At the SevenNet-0 (machine-learned potential) level, Ag7Sn (space group Fm-3m) (+1% (111) biaxial strain) shows a lowest optical phonon at the zone centre (negative if imaginary) of 51.87 cm⁻¹. At the r²SCAN level, LaAg3Zn2 (space group Cmcm) shows an absorption of a small sphere in water (400 to 700 nm) of 23 μm²/μm³ and an absorption of a small sphere in water (700 to 1350 nm) of 4.6 μm²/μm³. According to revPBE+D3, tetragonal CsAuBr3 perovskite (space group I4/mmm) has a lattice constant a of 7.783 Å and a lattice constant c of 11.468 Å. In the lab, CsAuBr3 (I4/mmm) shows a = 7.759, c = 11.308 Å (tetragonal distorted perovskite, powder X-ray diffraction). According to r²SCAN, Y3CoSi2 (space group Pnma) has a log moment slope with log volume of 2.38 and a hydrostatic bulk modulus of 76.9 GPa. According to r2SCAN+rVV10, MgCd2ZnSe4 (space group I-4) has a nearest neighbours (Zn–Se) of 2.45 Å, a nearest neighbours (Mg–Se) of 2.56 Å and a nearest neighbours (Cd–Se) of 2.64 Å. At the HSE06 level, CuPt4 (space group I4/m) shows a lowest optical phonon at the zone centre (negative if imaginary) of 105.9 cm⁻¹. At the r2SCAN+U level, LaCu3AlTc3O12 (space group R-3) shows a computed band gap of 0.47 eV. At the r2SCAN+rVV10 with HSE06 band edges level, V_{Zn} in ordered Cd0.5Zn0.5Te (space group Cm) (2a site (0.49, 0, 0.49), most favorable growth conditions for the defect) shows a formation energy with Fermi level at valence band top (charge +2) of 1.61 eV, a formation energy with Fermi level at valence band top (charge +1) of 1.80 eV, a formation energy with Fermi level at valence band top (charge 0) of 1.76 eV, a formation energy with Fermi level at valence band top (charge -1) of 1.97 eV and a formation energy with Fermi level at valence band top (charge -2) of 2.43 eV.